Calculated properties

Within r²SCAN, the (10-10) surface of LaAuGe [P63mc] (ending in half a plane of La over AuGe) is found to have a surface energy σ of 1.32 J m⁻².
a Ba2Sb3(001) slab [P21/c] (top layer a half-occupied layer of Ba, then a half-occupied layer of Ba and Sb) was studied in r²SCAN+rVV10, where its surface energy σ equals 0.67 J m⁻².
Within r²SCAN, a BaHgS2(120) slab [Pmc21] is found to have a surface energy σ of 0.46 J m⁻².
a CuAu-type NbIr(101) slab (11.4 Å film) was studied in MS-B86bl (remark: doubtful: it includes the strain energy of another functional's geometry), where its surface energy σ equals 2.39 J m⁻².